formula & symmetry & system & theory & remark & result \\
\hline
orthorhombic YVRh2Bi2 & #31 & - & r²SCAN & - & effective electron mass in the a direction 1.2 m_0; electron effective mass along [001] 1.3 m_0; electron effective mass me* along the b direction 19 m_0 \\
amorphous Si37Se63 (at.%) & - & - & r²SCAN+rVV10 & a learned potential made the glass & density 3.293 g/cm3; Young's modulus E 17.284 GPa; mean coordination number ⟨r⟩ 2.740; mean nearest-neighbour bond distance 2.297 Å; energy of formation -0.357 eV atom⁻¹ \\
monoclinic NaZn(CO3)(OH) & #7 & 300 K & r²SCAN & - & median speed of heat-carrying phonons 2.2 km/s \\
monoclinic C12H9I2N3Pb & #9 & - & r²SCAN+rVV10 & - & bulk elastic modulus 13 GPa \\
monoclinic CoNiSi2 & #4 & - & r²SCAN & - & density 6.706 g/cm3; mean NN distance 2.312 Å; lattice parameter a 4.411 Å; cell parameter along the b axis 4.416 Å; c 4.419 Å; β (conventional cell) 90.25 degrees \\
monoclinic CsAlS2 & #15 & under uniaxial strain of +2.4% in the [010] direction & rev-vdW-DF2 & - & mean atomic volume 31.1 Å³ per atom \\
Nb6SbTe & Pm-3 & (100) surface, ending in half a plane of Nb2Te over Nb & r²SCAN & - & outward relaxation of surface Nb atoms relative to the slab center -0.29 Å; outward relaxation of surface Te atoms relative to the slab center 0.00 Å \\
C15 TaBe2 & - & - & r²SCAN & - & formation energy from the elements -0.22 eV atom⁻¹ \\